First-principles data

formula	space group	theory	slope of Eg(T) at 300 K from lattice expansion alone [meV/K]	ΔEg from zero-point lattice expansion [meV]	thermal expansion contribution to the band gap renormalization at 300 K (including zero-point expansion) [meV]
Ga₃AlP₄	P4̄3m, #215	DFT (r2SCAN)	0.02	7	9